Computed values

In3GaPAs3 (Amm2, no. 38) was studied in r2SCAN, where its minimum optical phonon frequency ω_min at the Γ point (imaginary modes negative) equals 43.47 cm-1.

glassy (ZnO)0.674(MgO)0.218(Ga2O3)0.036(WO3)0.073 was studied in r²SCAN+rVV10 (remark: a learned potential made the glass), where its specific heat capacity in the harmonic approximation at 500 K equals 0.583 kJ/(kg K) and its specific heat capacity in the harmonic approximation at 600 K equals 0.601 kJ/(kg K).

Within r²SCAN with HSE06 band edges, Cr on Y's site in YBO2Se (Cmc21) (in the growth that favours it most) (remark: further charges may be stable) is found to have a formation energy (charge +3, Fermi level at VBM) of 2.68 eV, a formation energy (charge +2, Fermi level at VBM) of 2.17 eV, a formation energy (charge +1, Fermi level at VBM) of 2.16 eV, a formation energy (charge 0, Fermi level at VBM) of 1.91 eV, a formation energy (charge -1, Fermi level at VBM) of 3.63 eV and a formation energy (charge -2, Fermi level at VBM) of 6.84 eV.

The 237Np Mössbauer parameters of K3Ba2NpSe6 (C2/m, no. 12) was studied in r²SCAN+rVV10, where its chemical isomer shift of neptunium with respect to NpAl2 equals -12 mm/s.

Sr6Zn2Sn (Immm, no. 71) was studied in r2SCAN, where its N(E_F) with SOC equals 0.57 per eV per atom.

InSnTe3 (P-31m, no. 162) was studied in r²SCAN+rVV10, where its m_h* (ab plane) equals 1.6 mₑ and its c-axis hole effective mass equals 0.35 mₑ.

Mg3La3Zn2Al (P-62m, no. 189) was studied in r2SCAN, where its E_form equals -0.29 eV atom⁻¹.

Hf3Ni4Ge4 (Immm, no. 71) was studied in vdW-DF3-opt1, where its calculated band gap equals 0.00 eV.

Pm-3m YAg(110) on Fd-3m ZnRh2O4(110) was studied in r²SCAN+rVV10, where its minimum distance across the interface d_min equals 2.11 Å and its interfacial dipole energy equals -0.783 eV.

BaGaWO5 (C2/c, no. 15) was studied in r²SCAN+U shifted to the HSE06 gap, where its calculated blueshift of the absorption onset from the bandgap equals 0.33 eV, its direct absorption edge (α = 10 μm⁻¹) equals 1.54 eV and its ideal solar cell efficiency for a 0.5 μm thick absorber with direct absorption only equals 21.7 %.

TiSnO3 (R3m, no. 160) was studied in r²SCAN+rVV10, where its volume per atom equals 12.5 A^3/atom.

CaTa2O6 (Pbcn, no. 60) was studied in HSE06, where its calculated band gap equals 6.06 eV. In the lab, CaTa2O6 (phase not stated) shows a band gap of 4.0 eV.

a film of InGaSb2 (100) [zincblende (110)] on BaSiN2 (010) was studied in r²SCAN+rVV10 with HSE06 band edges, where its band offset VBM(InGaSb2) − VBM(BaSiN2) equals -0.119 eV and its band offset CBM(InGaSb2) − CBM(BaSiN2) equals -4.14 eV.

Within r²SCAN+rVV10, BaBi2O4 (C2/m, no. 12) (evaluated at temperature T = 300 K) is found to have a lattice thermal conductivity (k_L) of 2.4 W/m-K, a lattice thermal conductivity κ_pure of isotopically pure material of 2.4 W/m-K, a κ_ph with boundary scattering for 100 nm grains of 2.0 W/m-K, a thermal diffusivity due to phonons of 1.3 mm²/s, an isochoric heat capacity Cv of 1.88 MJ/(m³ K) and a heat-capacity-weighted anharmonic phonon linewidth as a percentage of frequency of 3.7.

Within r²SCAN with HSE06 band edges, the N_S defect in ZnGa2S4 (P-42m, no. 111) is found to have a zero-phonon line (ZPL) for electron capture at q = 0 of 1.84 eV, a d_FC (electron capture, initial charge state 0) of 0.59 eV, an average phonon energy for electron capture in charge state 0 of 35 meV, a lower bound on the Huang–Rhys factor S for electron capture in charge state 0 of 16.9, a classical nonradiative multiphonon (NMP) barrier for electron capture in charge state 0 of 0.66 eV and a PL peak position for radiative electron capture by the 0 charge state of 1.25 eV.

Within r2SCAN, ScZrAl2 (P4/mmm, no. 123) is found to have an average QTAIM atomic volume of Sc of 12.9 Å³, an average QTAIM atomic volume of Zr of 17.6 Å³ and an average QTAIM atomic volume of Al of 23.4 Å³.

PmYbS3 (Cmcm, no. 63) was studied in HSE06 (remark: 4f moments left out), where its maximum absolute site-projected moment within Yb spheres equals 0.97 μB.

Within r2SCAN, Cs3KZn2H8 (P-3m1) is found to have a distance to the convex hull of 21 meV atom⁻¹, a cohesive energy (E_coh) of 2.07 eV atom⁻¹ and a density of 3.32 g/cm3.

The Sn_Ga defect (site 2 of 3) in Ca2ZnGa4Al3 (C222, no. 21) (1 out of 12) was studied in PBEsol, where its density of electronic states g(E) within roughly 0.4 eV on either side of the Fermi level equals 0.237 states/eV per atom.

Within r2SCAN, Sc5Zn2Bi (I4/mcm, no. 140) is found to have a 6p-projected electron count per Bi site in the occupied bands of 4.0 and an occupied Bi 6p band centre relative to E_F of -3.41 eV.

Within PET-OMAD-S (machine-learned potential), LaPt2Ga2 (P4/nmm, no. 129) is found to have a minimum optical phonon frequency ω_min at the Γ point (imaginary modes negative) of 45.15 cm-1.

a (10-10)-oriented Y2Ir3Ga surface (P6_3/mmc, no. 194) (film 14.2 angstroms in thickness) was studied in HSE06, where its workfunction equals 3.38 eV.

Electrons in Na2SrP4O12 (P4/nbm) was studied in r²SCAN with spin–orbit coupling, where its highest power factor normalised by the relaxation time at 600 K with a Seebeck coefficient of magnitude no less than 100 microvolts per K equals 8.3 ×10¹⁰ W/(m K² s).

P substituting for Se (next to 2 Mg and 2 Zn) in Mg3Zn3S4Se2 (Cm) (1 in 6) was studied in EV93, where its total spin moment per cell equals 0.992 μB and its max. atomic spin moment m_s equals 0.310 μB.